Formula  Space group  Method  Remark  Result
hexagonal RaSiC<sub>3</sub>  P6/mmm, #191  r2SCAN  -  volume of the conventional unit cell 171.6 Å³; number of atoms in the cell 10
orthorhombic SnAu<sub>2</sub>SrSe<sub>4</sub>  I222, #23  HSE06  -  volume of the conventional unit cell 473.9 Å³; number of atoms in the cell 16
tetragonal AuCa<sub>2</sub>LiN<sub>2</sub>  P4<sub>2</sub>/mnm, #136  r2SCAN  -  volume of the conventional unit cell 193.7 Å³; number of formula units Z 2; volume per atom 16.14 Å³
Ca6AuIn5  Cmmm  r2SCAN  -  volume of the conventional unit cell (24 atoms) 659.3 Å³; volume per atom 27.47 Å³
CuGa  P6/mmm  r2SCAN  -  volume of the conventional unit cell 90.30 Å³; number of formula units Z 3
monoclinic NbYO<sub>4</sub>  P2/c, #13  SevenNet-0 (machine-learned potential)  -  volume of the conventional unit cell 152.2 Å³; number of formula units Z 2; volume per atom 12.69 Å³
monoclinic CuLuRaSe<sub>3</sub>  P2<sub>1</sub>/m, #11  r2SCAN  -  volume of the conventional unit cell (Z = 2) 328.2 Å³; volume per atom 27.35 Å³
hexagonal LuFrTe<sub>2</sub>  P6<sub>3</sub>/mmc, #194  PBEsol  -  volume of the conventional unit cell (Z = 2) 298.4 Å³
rhombohedral BiTmO<sub>3</sub>  R-3, #148  r2SCAN  -  volume of the conventional unit cell (hexagonal axes) 509.1 Å³; number of formula units Z 6
tetragonal MnCuRbSe<sub>2</sub>  I-4m2, #119  r2SCAN  -  volume of the conventional unit cell (Z = 2) 240.3 Å³
orthorhombic CdLa<sub>2</sub>O<sub>2</sub>  Fmmm, #69  r2SCAN  -  volume of the conventional unit cell 457.3 Å³; number of atoms in the cell 20
tetragonal MgNaAs  P4/nmm, #129  PET-OMAD-S (machine-learned potential)  -  volume of the conventional unit cell (Z = 2) 136.7 Å³; volume per atom 22.78 Å³
low-temperature 4H-MnSrO<sub>3</sub>  -  SevenNet-0 (machine-learned potential)  not the ground state  volume of the conventional unit cell (40 atoms) 492.6 Å³; volume per atom 12.32 Å³
RbNaH2O2  Pm  PBEsol  -  volume of the conventional unit cell 94.15 Å³; number of atoms in the cell 6
chalcopyrite InAgS<sub>2</sub>  I-42d, #122  HSE06  -  volume of the conventional unit cell (16 atoms) 397.1 Å³
rhombohedral Mn<sub>3</sub>Li<sub>2</sub>F<sub>8</sub>  R-3m, #166  r2SCAN+U  -  volume of the conventional unit cell (hexagonal axes) 480.9 Å³; number of atoms in the cell 39
Sr2HfZrO6  P4/mmm  PBE  -  volume of the conventional unit cell 143.6 Å³; number of formula units Z 1
tetragonal MgNa<sub>2</sub>F<sub>4</sub>  I4/mmm, #139  PBE+D3(BJ)  -  volume of the conventional unit cell (14 atoms) 178.4 Å³
tetragonal RbIF  I4/mmm, #139  r2SCAN  -  volume of the conventional unit cell 366.0 Å³; number of atoms in the cell 12
monoclinic Ti<sub>2</sub>MnIn<sub>2</sub>S<sub>6</sub>  C2/m, #12  PBEsol  -  volume of the conventional unit cell 435.7 Å³; number of atoms in the cell 22; volume per atom 19.80 Å³
monoclinic Al<sub>2</sub>InAu<sub>6</sub>  C2/c, #15  r2SCAN+rVV10  -  volume of the conventional unit cell (36 atoms) 648.7 Å³
InAlSb2  P-4m2  r2SCAN  -  volume of the conventional unit cell 128.6 Å³; number of atoms in the cell 4
Cs2PdF6  Fm-3m  r2SCAN  -  volume of the conventional unit cell 725.5 Å³; number of formula units Z 4
Sc2Si4O11  C2  r2SCAN  -  volume of the conventional unit cell 772.5 Å³; number of atoms in the cell 68; volume per atom 11.36 Å³